DFT results

BaO6 (C2/c) was studied in r²SCAN, where its unit cell volume (28 atoms) equals 422.3 Å³. the lanthanum magnesium silicide LaMgSi2 (No. 63) was studied in r²SCAN, where its volume of the unit cell (Z = 4) equals 346.1 Å³. Within PET-OMat-S (machine-learned potential), α-LiAlO2 is found to have a unit-cell volume (hexagonal axes) of 99.06 Å³ and a number of formula units Z of 3. Within PET-MAD-S 1.6 (machine-learned potential), BaMgPt2Al intermetallic (No. 119) is found to have a volume of the unit cell of 217.9 Å³, a number of atoms in the cell of 10 and a volume per atom of 21.79 Å³.